crystal; symmetry; system; method; remark; result
AgMgCsS₂; Cmme; +3% biaxial strain in the (010) plane; PET-OMAD-S+D3(BJ) (machine-learned potential); -; lowest zone-center optical phonon frequency (negative if imaginary) 32.83 cm⁻¹
a-Si₀.₇₁Sc₀.₂₉O₁.₅₆₅N₀.₁₉₃; -; -; a learned potential; -; "density (d) 2.699 g cm⁻³; atomic number density 73.832 atoms/nm³; average cation coordination number 4.427"
Sr6YGa(BO3)6; R-3; -; r2SCAN meta-GGA; -; "mean on-site force constant Φ_ii of Sr 117 N/m; mean on-site force constant Φ_ii of Y 242 N/m; mean on-site force constant Φ_ii of Ga 268 N/m; mean on-site force constant Φ_ii of B 620 N/m; mean on-site force constant Φ_ii of O 304 N/m"
Ti₃Ca₂O₈; C2/m; -; r2SCAN meta-GGA; -; theoretical energy band gap 3.24 eV
CaLiP; Pnma; -; r²SCAN+U; -; "G 40 GPa; elastic modulus (E) 95 GPa"
V₂NbTi₂B₆; Cmmm; -; r2SCAN meta-GGA; -; "titanium electric field gradient (V_zz) 1.19 ×10²¹ V/m²; asymmetry parameter of the electric field gradient at Ti 0.08; Ti NQCC (absolute value) 7.12 MHz; highest pure quadrupole resonance frequency of titanium 1.52 MHz; niobium electric field gradient (V_zz) 4.65 ×10²¹ V/m²; asymmetry parameter of the electric field gradient at Nb 0.07"
B₅N₂P₂As; Imm2; -; PET-OMat-S+D3(BJ) (machine-learned potential); -; volume per atom 9.4 Å³/atom
BiLi₅O₅; C2/m; -; r2SCAN meta-GGA; -; "linear pressure coefficient of E_g 35.9 meV/GPa; theoretical bandgap volume deformation potential α_V -3.15 eV; theoretical V(∂E_g^dir/∂V) -4.61 eV; modulus of hydrostatic compression 87.8 GPa"
Pb₈CdB₆O₁₈; R3̄; -; r2SCAN meta-GGA; -; elastic modulus c15 3.0 GPa
RaMnCl5; Cc; -; r²SCAN+U+rVV10; -; "convex hull distance ΔE_hull 0.0 meV atom⁻¹; crystal density 4.25 g cm⁻³; heat of formation with spin-orbit effects included -1.965 eV per atom"
GdZnIn; P63/mmc; -; r2SCAN meta-GGA; -; "J_s 1.28 T; spin polarisation at the Fermi level -1 %"
AlCuGe₂P₄; I4̄; temperature: 300; Boltzmann equation in r²SCAN+rVV10; -; "isotropically averaged lattice contribution to the thermal conductivity at 300 K (vdW-corrected r2SCAN) 40.1 W/m-K; lattice contribution to the thermal conductivity along the least conducting axis at 300 K, calculated by solving the BTE with the r²SCAN functional 38.46 W/m-K; max-to-min anisotropy ratio of the phonon thermal conductivity at 300 K from r²SCAN BTE calculations 1.06; average phonon broadening relative to mode frequency at 300 K from the BTE with the r2SCAN functional 0.68 %; fractional contribution of intermode tunnelling to κ_ph at T = 300 K from the phonon Boltzmann equation in r2SCAN 0.24 %"
Ga₂Au₈Y; C2/m; -; r2SCAN meta-GGA; -; "reflectance at a wavelength of 450 nm 62 %; reflectance at a wavelength of 550 nm 66 %; reflectance at a wavelength of 633 nm 69 %; reflectance at a wavelength of 650 nm 69 %"
BiAlO3; Pcca; -; r2SCAN meta-GGA; -; "Fröhlich coupling constant for electrons 2.14; large electron polaron binding energy 102.3 meV; m_p* (large electron polaron) 0.592 m_0; hole Fröhlich coupling constant α 3.79; Fröhlich polaron binding energy for holes 185.6 meV; effective mass of the large hole polaron 2.911 m_0"
ZnRhNb₂; P4/mmm; -; r2SCAN meta-GGA; -; "plasma energy ħω_p 5.89 eV; Fermi velocity v_F (rms) 5.49 ×10⁵ m/s; bulk resistivity × electron mean free path 8.32 ×10⁻¹⁶ Ω m²; minimum unscreened plasma frequency 5.56 eV; maximum plasma frequency 6.05 eV; ρλ product along the best axis 7.48 ×10⁻¹⁶ Ω m²"
cubic Xe(110) on top of trigonal SiO₂(011̄1); -; -; r²SCAN+rVV10; -; separation work 0.0978 J m-2
Fe₃B₂; P4/mbm; -; a learned potential, Reuss's bound at 300 K, on a structure that the potential relaxed and DFT didn't; -; MLIP-predicted bulk modulus (Reuss average) at 300 K 224.4 GPa
Sc5WRu6; Cmmm; -; r2SCAN meta-GGA; -; ΔH_f -0.56 eV per atom
RhSbSe₄; C2/m; at 600 K; r²SCAN+rVV10; -; "median v_g of heat-carrying phonons along the direction of lowest κ 1.2 km/s; median phonon lifetime (heat-carrying modes, minimum-κ direction) 40 ps"
Ca2MgPt3Zn4; P-4m2; -; r2SCAN meta-GGA; -; "interband ε_2 at 3 eV 7.7; interband ε_2 at 5 eV 4.9"
C₆H₁₆Cl₂GeP₂; C2/c; -; r²SCAN+rVV10; -; "convex hull distance ΔE_hull 22 meV atom⁻¹; cohesive energy (E_coh) 3.91 eV per atom; crystal density 1.73 g cm⁻³"
SnAlZr₄N₂; P6̄m2; -; r2SCAN meta-GGA; -; D(E_F) with spin-orbit interaction 0.38 per eV per atom
Sc₆Se₅S(010) slab; C2/m; 5.7 Å film; r2SCAN meta-GGA; -; D(E) averaged from about 0.2 eV below to about 0.2 eV above E_F 0.580 states/eV per atom
NiAs-type VTe; -; -; r²SCAN+rVV10; -; "largest local moment 2.51 μ_B; J_s 0.00 T; lowest energy among non-FM spin configurations, referenced to FM -164 meV per magnetic atom"
orthorhombic Rb₂PtS₂(001) on top of cubic NaCl(100); -; -; r²SCAN+rVV10 with HSE06 band edges; -; "VBO (Rb₂PtS₂ − NaCl) 4.31 eV; CBO (Rb₂PtS₂ − NaCl) 0.0363 eV"
Hf₂Te₃; P1̄; -; r²SCAN+rVV10; -; DOS at the Fermi level 0.47 per eV per atom
LaMg2GaO5; C2/m; -; r2SCAN meta-GGA; -; ΔH_f -2.90 eV per atom
TaSc₂S₅; P3̄; -; r²SCAN+rVV10; -; volume per atom 20.6 Å³/atom
RhZrSc₂; P4/mmm; -; r2SCAN meta-GGA; metallic, and in good metals electrons carry most of the heat; "B/G 2.79; longitudinal acoustic velocity 4.93 km/s; transverse sound velocity 2.43 km/s; average sound speed v_avg 2.73 km/s; characteristic Debye temperature Θ 298 K; κ_L,min 0.74 W/m-K"
RhNiGe₂; Pmc2₁; -; r2SCAN meta-GGA; -; resistivity × MFP, worst axis 28.7 ×10⁻¹⁶ Ω m²
Hf5Sb; C2/m; -; r2SCAN meta-GGA; -; "interband ε_2 at 0.5 eV 60; interband ε_2 at 0.75 eV 47; interband ε_2 at 1 eV 41; interband ε_2 at 1.25 eV 33; interband ε_2 at 1.5 eV 28; interband ε_2 at 2 eV 22"
Pr₂OBr₂; P4̄m2; -; HSE06 hybrid DFT; 4f levels left out; "theoretical minimum vertical gap between the valence and conduction bands 1.63 eV; theoretical band-gap energy (incl. SOC) 0.74 eV"